Calculated properties

Formula; Space group; System; Functional; Remark; Result
(001) tetragonal ordered Zr₀.₈Ti₀.₂N surface; I4/m, no. 87; -; r²SCAN; -; work function Φ 2.2 eV
MgNb2Ni3; P4/mmm; -1.6% biaxial strain in the (001) plane; PBEsol; -; "DOS within ~0.2 eV of EF 0.649 states/eV per atom; strain energy per atom 5.025 meV per atom; average in-plane stress (tensile positive) -3.864 GPa"
monoclinic YMg₁₁Al; C2/m, no. 12; -; r²SCAN; -; "partial DOS of Y 4d states at EF per eV and Y atom 1.08; partial DOS of Al 3p states at EF per eV and Al atom 0.36"
orthorhombic Ag₂GeO₃; P2₁2₁2₁, no. 19; Ga(Ge); r2SCAN with HSE06 band edges; further charges may be stable; "acceptor ionization energy (-/0) 0.59 eV; (-/0) charge transition level below the CBM 0.72 eV"